DFT results

According to DFT-r2SCAN, NdTm3S6 [P21/m] has a hole Fröhlich coupling constant of 1.6 and a Fröhlich coupling constant α_e of 1.5.
At the DFT-r2SCAN level, CaAl2O4 [P21/m] shows a hole Fröhlich coupling constant of 3.7 and a Fröhlich coupling constant α_e of 3.6.
According to DFT-r2SCAN, 3R-molybdenum sulfide selenide has a hole Fröhlich coupling constant of 0.025 and a Fröhlich coupling constant α_e of 0.023.